Computed values

At the r²SCAN + spin-orbit coupling level, CaAg2S2 (space group P-3m1) shows an electrical conductivity per relaxation time σ/τ of the undoped material at 900 K of 0.0042 ×10¹⁸ per Ω m s.
At the r²SCAN+U + spin-orbit coupling level, NiO2 (space group R-3m) (remark: The undoped crystal's own electrons and holes change the coefficient by 10 μV/K or more up to 10¹⁸ per cm³ at 900 K, and the second set's often at heavier doping and lower temperature too. Those values hang on the gap, and on giving electrons and holes the same relaxation time. HSE06 gives these bands a gap of 2.56 eV) shows an electrical conductivity per relaxation time σ/τ of the undoped material at 900 K of 0.0023 ×10¹⁸ per Ω m s.